With r2SCAN+rVV10, we obtain for chalcopyrite MgGeAs₂ (001)/tetragonal AlInAs₂ (001) [zincblende (100)] a minimum distance across the interface of 2.45 Å.
With DFT-HSE06, we obtain for a (101̄0)-oriented HfCoAl surface (P6̄2m, no. 189) (5.9 Å film) (remark: doubtful) a DOS within ~0.2 eV of EF of 0.586 states/eV per atom.
Calculations on SrRhCuIn (R3m, no. 160) with DFT-r2SCAN yield a modulus of the indium nuclear quadrupole coupling e²Qq/h of 420 MHz and a highest NQR transition frequency for In of 70.0 MHz.
Calculations on strontium orthovanadate (C2/m, no. 12) with DFT-HSE06 yield a ΔEf of -3.0 eV atom⁻¹.
Calculations on LaRhPtGa₂ (P4/nmm, no. 129) with DFT-r2SCAN yield a G of 35.7 GPa, a modulus of elasticity of 98.1 GPa, a Poisson's ratio ν of 0.37, a ρ_calc of 10 g cm⁻³, a K of 129 GPa and an elastic anisotropy (universal index) of 0.02.
Calculations on RbPuWO₆ (Imma, no. 74) with DFT-r2SCAN yield a computed minimum direct band gap of 1.08 eV and a computed band-gap energy (incl. SOC) of 0.94 eV.
Calculations on Sc₅Rh₄Pt (P4/mmm, no. 123) with DFT-r2SCAN yield a Re(ε) at 633 nm of -6.1 and an imaginary relative permittivity (2nk) at 633 nm of 9.9.
Calculations on Sr₂AsCl (R3̄m, no. 166) with BEEF-vdW yield a bulk modulus B0 of 27 GPa.
With r2SCAN+U+rVV10, we obtain for Cs₃Cu₂MnCl₈ (P2₁/m, no. 11) a ΔEf of -1.6 eV atom⁻¹.
Calculations on the (10-10) surface of ThCoSn (P-62m) (ending in Sn over Co and, on the other side, ending in ThCoSn over Sn) with DFT-r2SCAN yield an averaged surface energy E_surf of 1.31 J m⁻² and an average tensile surface stress (τ11 + τ22)/2 of 1.3 N/m.
With DFT-r2SCAN, we obtain for Ba₂Au₄Ge₃Bi (P4̄m2, no. 115) an ε2 at 3 eV excluding the intraband (Drude) term of 12 and an ε2 at 5 eV excluding the intraband (Drude) term of 7.9.
With DFT-r2SCAN, we obtain for Zr3FeZn2 (Cmmm) a MFA critical temperature Tc of 650 K and an asymptotic Curie temperature of 650 K.